Simulation summary

Formula & Symmetry & Functional & Remark & Result \\
\hline
NpIr$_2$Si$_2$ & P4/nmm, No. 129 & PET-OMat-S (machine-learned potential) & not the ground state & cell volume (Z = 2) 168.5 Å³ \\
BaSrHf2O6 & P4/mmm & RPBE & - & cell volume (10 atoms) 148.8 Å³ \\
Zr$_2$Ti$_2$Au & Cmmm, No. 65 & r²SCAN & - & cell volume 390.8 Å³; number of atoms in the cell 20 \\
InAuSn & F-43m, No. 216 & PBEsol & - & cell volume (Z = 4) 287.6 Å³ \\
YTh3C4 & Pm-3m & r²SCAN & - & cell volume (Z = 1) 147.3 Å³ \\
spinel CuRh2S4 & Fd-3m & PBEsol & - & cell volume 917.8 Å³; number of formula units Z 8 \\
FeCo$_2$Ir$_2$ZnGa$_2$ & P4mm, No. 99 & HSE06 & - & cell volume (Z = 1) 103.7 Å³; volume per atom 12.96 Å³ \\
Na$_{26}$InNb$_7$O$_{32}$ & P1, No. 1 & r²SCAN & - & cell volume (66 atoms) 807.8 Å³ \\
CoMnS$_2$ & I-42d, No. 122 & r²SCAN & - & cell volume 311.0 Å³; number of atoms in the cell 16 \\
GeO$_2$ & P-3m1, No. 164 & HSE06+D3(BJ) & - & cell volume 31.90 Å³; number of atoms in the cell 3; volume per atom 10.63 Å³ \\
GaAlPAs & R3m, No. 160 & PBEsol & - & cell volume (hexagonal axes) 258.1 Å³; number of formula units Z 3 \\
LiH$_4$PCO$_3$ & P2$_1$/c, No. 14 & r2SCAN+rVV10 & - & cell volume 386.5 Å³; number of atoms in the cell 40 \\
La$_2$ON & R-3m, No. 166 & r²SCAN & - & cell volume (hexagonal axes) 213.4 Å³; number of formula units Z 3; volume per atom 17.78 Å³ \\
LiTi$_2$IO$_6$ & R3, No. 146 & r2SCAN+rVV10 & - & cell volume (hexagonal axes, Z = 3) 333.7 Å³; volume per atom 11.12 Å³ \\
MgZn2O3 & Cm & rigid-ion Morse (force field) & - & cell volume 282.6 Å³; number of formula units Z 4; volume per atom 11.77 Å³ \\
ZrGaSn$_2$ & I4/mmm, No. 139 & r²SCAN & - & cell volume 172.7 Å³; number of atoms in the cell 8 \\
CaCd3O4 & Pm-3m & MACE-MPA-0 (machine-learned potential) & - & cell volume 109.5 Å³; number of atoms in the cell 8; volume per atom 13.69 Å³ \\
Fe$_2$CoNi$_3$ & Cmmm, No. 65 & r²SCAN & - & cell volume 131.8 Å³; number of atoms in the cell 12 \\
YNi$_2$Ga & P6$_3$/mmc, No. 194 & r²SCAN & - & cell volume (Z = 2) 130.4 Å³ \\
KScS$_2$ & P-3m1, No. 164 & PET-OMAD-S+D3(BJ) (machine-learned potential) & - & cell volume 86.18 Å³; number of formula units Z 1 \\
HfTaCo$_2$Ir$_2$Zn$_2$ & P-4m2, No. 115 & r²SCAN & - & cell volume 115.0 Å³; number of atoms in the cell 8 \\
Ba$_5$In & P4/mmm, No. 123 & HSE06 & - & cell volume 348.7 Å³; number of atoms in the cell 6; volume per atom 58.12 Å³ \\
Nb$_8$Mo$_7$AsO$_{32}$ & Fmm2, No. 42 & r2SCAN+U & - & cell volume 2325 Å³; number of atoms in the cell 192 \\
Zn$_2$SnSiAs$_2$P$_2$ & P1, No. 1 & r2SCAN+D3(BJ)-ATM & - & cell volume 173.6 Å³; number of atoms in the cell 8 \\